DFT results

At the PET-MAD-S 1.6 (machine-learned potential) level, Ge2BiSbTeSe4 (Cm) shows a volume of the unit cell of 528.7 Å³ and a number of atoms in the cell of 18.

According to HISS+SOC, In3GaSeS3 (Pm) has a volume of the unit cell of 201.7 Å³ and a number of formula units Z of 1.

At the SevenNet-0 (machine-learned potential) level, BaLa2Cu2O6 (I4/mmm) shows a volume of the unit cell (22 atoms) of 316.7 Å³.

According to r²SCAN, ScLaAl2O6 (P-3m1) has a volume of the unit cell of 118.5 Å³ and a number of atoms in the cell of 10.

At the r²SCAN level, PbCd4SeTe4 (I4/mmm) shows a volume of the unit cell (20 atoms) of 567.1 Å³ and a volume per atom of 28.35 Å³.

According to PBEsol, LaRu2Al2B (P4/mmm) has a volume of the unit cell (Z = 1) of 98.51 Å³ and a volume per atom of 16.42 Å³.

At the rev-vdW-DF2 level, 2H-WS2 (P63/mmc) shows a volume of the unit cell (Z = 2) of 107.9 Å³ and a volume per atom of 17.98 Å³.

According to SevenNet-l3i5 (machine-learned potential), Rb2H2SSe (Pm) has a volume of the unit cell of 173.2 Å³, a number of formula units Z of 1 and a volume per atom of 28.86 Å³.

At the LDA level, Hg4Zn2S3Se3 (P3m1) shows a volume of the unit cell of 293.2 Å³ and a number of atoms in the cell of 12.

According to r²SCANh, Zn15SnSi16As16P16 (C2) has a volume of the unit cell of 2601 Å³, a number of formula units Z of 2 and a volume per atom of 20.32 Å³.

According to PBE, Ge3N4 (I-43d) has a volume of the unit cell of 325.6 Å³ and a number of atoms in the cell of 28.

At the HSE06 level, Ba4YLu3O10 (C2) shows a volume of the unit cell of 649.2 Å³ and a number of formula units Z of 2.